First-principles data

1. Hf3Co2Ir in P4/mmm: r2SCAN reflection dip wavelength λ_dip 700 nm, reflectance R(λ_dip) 42 %
2. ZrTi6Sb6 in P6/mmm: r2SCAN imaginary dielectric function ε2 (interband only) at 3 eV 15, imaginary dielectric function ε2 (interband only) at 5 eV 12
3. Ag2GeS3 in Cc: r2SCAN (remark: signs depend on the cell's orientation) piezoelectric charge constant (d11) -9.9 pC/N, piezoelectric charge constant (d12) 5.2 pC/N, piezoelectric charge constant (d13) 3.3 pC/N, piezoelectric charge constant (d15) -0.9 pC/N, piezoelectric charge constant (d24) -9.7 pC/N, piezoelectric charge constant (d26) 24.8 pC/N
4. Cs3SbBr6 in Fm-3m: r2SCAN mass per unit volume 3.555 g/cm³, average nearest-neighbor distance 3.164 Å, a 12.32 Å, mean distance between the antimony site and the 6 closest atoms 2.793 Å